First-principles data

Compound; Space group; System; Theory; Maximum PF/τ at room temperature [×10¹⁰ W/(m K² s)]; Maximum PF/τ at 600 K [×10¹⁰ W/(m K² s)]; Maximum PF/τ at 900 K [×10¹⁰ W/(m K² s)]
orthorhombic CdLi₂SiO₄; Pmn2₁, No. 31; CB electrons; HSE06+SOC; 2.8; 7.7; 14